Calculated properties

α-barium dichromate by DFT-r2SCAN -> density 3.66 g/cm³, energy above competing phases -3 meV/atom, cohesive energy 5.11 eV/atom